DFT results

Task: estimate the r²SCAN result for CaNi₄B₄ [P4₂/n].
Answer: Vzz(Ca) 4.31 ×10²¹ V/m², Ca-site field-gradient asymmetry parameter 0.00, Ca NQCC (absolute value) 4.25 MHz, highest-frequency Ca NQR line 0.911 MHz, Vzz(Ni) 1.79 ×10²¹ V/m² and Ni-site field-gradient asymmetry parameter 0.89

Task: estimate the r²SCAN result for InGa₂AlAs₄ [Pmm2].
Answer: lowest optical phonon frequency at Γ (imaginary shown as negative) 56.89 1/cm